Computed values

the RPA on formation and cohesion (on r2SCAN's orbitals) gives In3Pt2 [P-3m1] a cohesive energy E_coh from ACFDT-RPA of 4.28 eV per atom.

the RPA on formation and cohesion (on r2SCAN's orbitals) gives Mn3Pd5 [Cmmm] a cohesive energy E_coh from ACFDT-RPA of 3.68 eV per atom.

the RPA on formation and cohesion (on r2SCAN's orbitals) predicts that Ti2GaC MAX phase [P63/mmc] has a cohesive energy E_coh from ACFDT-RPA of 5.55 eV per atom.